{"compound": "MnSbF5", "space_group": "P-1, No. 2", "method": "r²SCAN+rVV10", "total magnetic moment per formula unit [μB]": 0.00}
{"compound": "AlRuO3", "space_group": "Pm-3m, No. 221", "method": "DFT-PBEsol", "remark": "not the ground state; doubtful: the run may have ended in a false, metastable or unconverged electronic or spin state", "total magnetic moment per formula unit [μB]": 0.00}
{"compound": "MnCoAs4", "space_group": "P2/m, No. 10", "method": "revPBE", "remark": "another spin order may be lower", "total magnetic moment per formula unit [μB]": 0.88}
{"compound": "Zr6FeSi2", "space_group": "P-62m, No. 189", "method": "DFT-r2SCAN", "total magnetic moment per formula unit [μB]": 2.39}
{"compound": "Y12Co6Cu", "space_group": "Im-3, No. 204", "method": "DFT-r2SCAN", "total magnetic moment per formula unit [μB]": 2.55}
{"compound": "Cu2SnSe2S", "space_group": "Cmc21", "method": "DFT-r2SCAN", "total magnetic moment per formula unit [μB]": 0.00}
{"compound": "ZrTe3", "space_group": "P2_1/m, No. 11", "method": "r²SCAN+D4", "total magnetic moment per formula unit [μB]": 0.00}
{"compound": "Na2B2F7(BF4)", "space_group": "C2, No. 5", "method": "DFT-PBE", "total magnetic moment per formula unit [μB]": 0.00}
{"compound": "GaIrO4", "space_group": "I4_1md, No. 109", "method": "DFT-r2SCAN", "total magnetic moment per formula unit [μB]": 0.00}
{"compound": "Mn2CuSi", "space_group": "F-43m", "method": "DFT-HSE06", "remark": "doubtful; another spin order may be lower", "total magnetic moment per formula unit [μB]": 0.55}
{"compound": "Cu2ZnGa2S5", "space_group": "C222", "method": "DFT-r2SCAN", "total magnetic moment per formula unit [μB]": 0.00}
{"compound": "LaFe2Si2", "space_group": "I4/mmm, No. 139", "method": "DFT-r2SCAN", "total magnetic moment per formula unit [μB]": 0.00}
{"compound": "NaCdF4", "space_group": "P2_1/c, No. 14", "method": "DFT-r2SCAN", "total magnetic moment per formula unit [μB]": 1.00}
{"compound": "MnRhAs2", "space_group": "Pmc2_1, No. 26", "method": "DFT-r2SCAN", "total magnetic moment per formula unit [μB]": 0.00}
{"compound": "MnAu4CuGa2", "space_group": "P4/mmm, No. 123", "method": "DFT-PBEsol", "remark": "not the ground state", "total magnetic moment per formula unit [μB]": 3.85}
{"compound": "CoPtNi3Al5", "space_group": "I4/mmm, No. 139", "method": "DFT-r2SCAN", "remark": "another spin order may be lower", "total magnetic moment per formula unit [μB]": 1.67}
{"compound": "NpI3", "space_group": "P6_3/m, No. 176", "method": "optPBE-vdW", "remark": "not the ground state", "total magnetic moment per formula unit [μB]": 4.0}
{"compound": "Sc3B5Bi", "space_group": "P-6m2, No. 187", "method": "DFT-r2SCAN", "total magnetic moment per formula unit [μB]": 0.00}
{"compound": "Hf2Pd2Sn", "space_group": "P4/mbm, No. 127", "method": "DFT-r2SCAN", "total magnetic moment per formula unit [μB]": 0.00}
{"compound": "NaMoN2", "space_group": "P6_3/mmc, No. 194", "method": "DFT-r2SCAN", "total magnetic moment per formula unit [μB]": 0.5}
{"compound": "Ba2MnTeO6", "space_group": "Fm-3m, No. 225", "method": "DFT-HSE06", "total magnetic moment per formula unit [μB]": 0.00}
{"compound": "NaMo2F7", "space_group": "Fm-3m", "method": "DFT-HSE06", "total magnetic moment per formula unit [μB]": 0.00}
{"compound": "SrPd2Ag3", "space_group": "P6/mmm", "method": "DFT-r2SCAN", "total magnetic moment per formula unit [μB]": 0.00}
{"compound": "L21 Ni2TiIn", "method": "DFT-r2SCAN", "total magnetic moment per formula unit [μB]": 0.00}
{"compound": "Eu3In2P4", "space_group": "Pnnm, No. 58", "method": "DFT-PBE", "total magnetic moment per formula unit [μB]": 20.89}
{"compound": "CO2", "space_group": "P2_12_12_1, No. 19", "method": "optB86b-vdW", "total magnetic moment per formula unit [μB]": 0.00}
{"compound": "Mg14TiVO16", "space_group": "Pmmm, No. 47", "method": "r²SCAN+U", "total magnetic moment per formula unit [μB]": 0.00}
{"compound": "Nb3Mn6GaGe2", "space_group": "Immm", "method": "DFT-r2SCAN", "total magnetic moment per formula unit [μB]": 16.43}
{"compound": "Fe5Sn", "space_group": "F-43m, No. 216", "method": "DFT-r2SCAN", "total magnetic moment per formula unit [μB]": 12.52}
{"compound": "ZrCrTl", "space_group": "P6_3/mmc, No. 194", "method": "DFT-PBE", "total magnetic moment per formula unit [μB]": 0.00}
{"compound": "Sc2HfC2Bi2", "space_group": "R-3m", "method": "r²SCAN+rVV10", "total magnetic moment per formula unit [μB]": 0.00}
{"compound": "Gd2NiAl4Si2", "space_group": "I4/mmm, No. 139", "method": "PBEsol+SOC", "remark": "another spin order may be lower", "total magnetic moment per formula unit [μB]": 13.92}